Simulation summary

Formula, Space group, Functional, Remark, Result
cubic MgIn2S4, Fd-3m, DFT-r2SCAN, -, volume of the unit cell (Z = 8) 1260 Å³
SeS, P4/mmm, AM05, -, volume of the conventional unit cell 38.27 Å³; number of atoms in the cell 2; volume per atom 19.13 Å³
monoclinic In2Ga2Sb3As, Pm, PET-MAD-S 1.6 (machine-learned potential), -, cell volume V (8 atoms) 242.3 Å³; volume per atom 30.28 Å³
trigonal Cs3H2I, P-3m1, DFT-r2SCAN, -, volume of the unit cell (6 atoms) 244.2 Å³; volume per atom 40.71 Å³
tetragonal ScBiTe, P4/nmm, DFT-HSE06, -, unit cell volume (6 atoms) 162.0 Å³
tetragonal CaMgSn2, P4/mmm, PET-OMat-S (machine-learned potential), -, unit cell volume 103.5 Å³; number of atoms in the cell 4
orthorhombic BaCuAgSnGe, Imm2, PET-OMAD-S (machine-learned potential), -, cell volume V 227.6 Å³; number of formula units Z 2; volume per atom 22.76 Å³
tetragonal GdInAl3, I4mm, SevenNet-l3i5 (machine-learned potential), not the ground state, cell volume 216.3 Å³; number of atoms in the cell 10
NiAg2CuIn2, P3m1, MACE-MPA-0 (machine-learned potential), -, unit cell volume (Z = 1) 101.8 Å³
monoclinic FePS3, C2/m, RPBE, -, conventional cell volume (20 atoms) 517.8 Å³
tetragonal NbRuRhCu, P4mm, DFT-PBEsol, -, cell volume 55.94 Å³; number of atoms in the cell 4
triclinic C20H28O4, P-1, rVV10, doubtful: the cell isn't fully relaxed, cell volume V (Z = 1) 422.7 Å³
tetragonal BaCaW2O8, I-4, WC, -, conventional cell volume 353.7 Å³; number of formula units Z 2
orthorhombic Pd5Cu, Cmmm, DFT-r2SCAN, -, volume of the conventional unit cell (12 atoms) 173.4 Å³
anatase (TiO2), -, r²SCAN+D3(BJ)-ATM, -, volume of the conventional unit cell (12 atoms) 136.0 Å³
TiCu, P4/mmm, EAM (force field), -, conventional cell volume 29.38 Å³; number of formula units Z 1
monoclinic Cu3Ag3Sn2Sb2, Pm, DFT-PBEsol, -, unit cell volume (Z = 1) 189.4 Å³
rhombohedral Ag3SeCl, R3, r²SCAN+rVV10, -, "unit cell volume (hexagonal axes, Z = 3) 331.4 Å³"
cubic WSi2, Fm-3m, DFT-PBE, -, volume of the unit cell 205.5 Å³; number of atoms in the cell 12
monoclinic BiAsTe3, P21/m, SCAN+rVV10, -, unit-cell volume 323.5 Å³; number of atoms in the cell 10; volume per atom 32.35 Å³
monoclinic ErCl3, C2/m, vdW-DF2, -, cell volume 500.6 Å³; number of atoms in the cell 16; volume per atom 31.29 Å³
tetragonal Sr2TiCrO6, P4/mmm, MACE-MPA-0 (machine-learned potential), -, unit-cell volume (10 atoms) 120.7 Å³; volume per atom 12.07 Å³
InAl3P2As2, R3m, r²SCAN-L, -, conventional cell volume (hexagonal axes) 548.7 Å³; number of formula units Z 3; volume per atom 22.86 Å³
InAuO, P4222, DFT-r2SCAN, -, unit cell volume 248.2 Å³; number of atoms in the cell 12